We ran r2SCAN on La3Ir2B2N3 in I4/mmm and found that its total e–ph coupling constant is 0.45, its relative contribution of the three lowest phonon branches to λ is 17 %, its T_c is 0.82 K, its superconducting Tc from anisotropic theory is 1.3 K, its Tc (McMillan) is 1.0 K and its superconducting transition temperature from the Allen–Dynes formula is 1.1 K.
When ZrNb2C2 in Immm is calculated with r2SCAN, the total e–ph coupling constant is 0.29, the relative contribution of the three lowest phonon branches to λ is 28 %, the T_c is 0.00 K, the superconducting Tc from anisotropic theory is 0.00 K, the phonon-enhanced Sommerfeld coefficient is 4.4 mJ/(K² mol of formula units) and the N(E_F) for both spins is 0.29 per eV per atom.
When NiPdGe in P4/nmm is calculated with r2SCAN, the total e–ph coupling constant is 0.12, the relative contribution of the three lowest phonon branches to λ is 51 %, the T_c is 0.00 K, the superconducting Tc from anisotropic theory is 0.00 K, the phonon-enhanced Sommerfeld coefficient is 1.3 mJ/(K² mol of formula units) and the N(E_F) for both spins is 0.16 per eV per atom.
We ran r2SCAN on Heusler Ni2TiGa in Fm-3m and found that its total e–ph coupling constant is 0.81, its relative contribution of the three lowest phonon branches to λ is 66 %, its T_c is 4.8 K, its superconducting Tc from anisotropic theory is 5.2 K, its Tc (McMillan) is 5.2 K and its superconducting transition temperature from the Allen–Dynes formula is 5.4 K.
We ran r2SCAN on Ir3Si in I4/mcm and found that its total e–ph coupling constant is 0.51, its relative contribution of the three lowest phonon branches to λ is 16 %, its T_c is 1.3 K, its superconducting Tc from anisotropic theory is 1.4 K, its Tc (McMillan) is 1.5 K and its superconducting transition temperature from the Allen–Dynes formula is 1.5 K.
We ran PBEsol with spin–orbit coupling on Ta6RhIr in Pm-3 and found that its total e–ph coupling constant is 0.28, its relative contribution of the three lowest phonon branches to λ is 11 %, its T_c is 0.00 K, its superconducting Tc from anisotropic theory is 0.00 K, its phonon-enhanced Sommerfeld coefficient is 9.8 mJ/(K² mol of formula units) and its N(E_F) for both spins is 0.41 per eV per atom.
When La2InGe2 in P4/mbm is calculated with r2SCAN, the total e–ph coupling constant is 0.52, the relative contribution of the three lowest phonon branches to λ is 19 %, the T_c is 1.0 K, the superconducting Tc from anisotropic theory is 1.2 K, the Tc (McMillan) is 1.2 K and the superconducting transition temperature from the Allen–Dynes formula is 1.2 K.
When TiTa3C4 in Pm-3m is calculated with PBEsol with spin–orbit coupling, the total e–ph coupling constant is 0.62, the relative contribution of the three lowest phonon branches to λ is 22 %, the T_c is 5.1 K, the superconducting Tc from anisotropic theory is 5.3 K, the Tc (McMillan) is 6.1 K and the superconducting transition temperature from the Allen–Dynes formula is 6.2 K.
When TaW3 in P2/m is calculated with r2SCAN, the total e–ph coupling constant is 0.17, the relative contribution of the three lowest phonon branches to λ is 31 %, the T_c is 0.00 K, the superconducting Tc from anisotropic theory is 0.00 K, the phonon-enhanced Sommerfeld coefficient is 3.6 mJ/(K² mol of formula units) and the N(E_F) for both spins is 0.33 per eV per atom.
When Sc4ZrN5 in Immm is calculated with r2SCAN, the total e–ph coupling constant is 0.29, the relative contribution of the three lowest phonon branches to λ is 9 %, the T_c is 0.00 K, the superconducting Tc from anisotropic theory is 0.36 K, the phonon-enhanced Sommerfeld coefficient is 4.2 mJ/(K² mol of formula units) and the N(E_F) for both spins is 0.14 per eV per atom.
We ran r2SCAN on Ba2TaO4 in I4/mmm and found that its total e–ph coupling constant is 0.37, its relative contribution of the three lowest phonon branches to λ is 13 %, its T_c is 0.20 K, its superconducting Tc from anisotropic theory is 0.26 K, its Tc (McMillan) is 0.25 K and its superconducting transition temperature from the Allen–Dynes formula is 0.25 K.